DFT results

Formula & Symmetry & Method & Result \\
\hline
VScC$_{2}$ & P6$_{3}$/mmc, no. 194 & r²SCAN & unit cell volume 84.80 Å³; number of atoms in the cell 8 \\
LaCoBN & P4/nmm & r²SCAN & unit cell volume 102.1 Å³; number of atoms in the cell 8; volume per atom 12.76 Å³ \\
Al$_{2}$In$_{3}$NAs$_{4}$ & R3m, no. 160 & PET-OMat-S (machine-learned potential) & unit cell volume (hexagonal axes) 728.0 Å³; number of formula units Z 3 \\
Ag$_{3}$Au$_{2}$Pd$_{2}$ & C2/m, no. 12 & PET-MAD-S 1.6 (machine-learned potential) & unit cell volume (14 atoms) 234.5 Å³ \\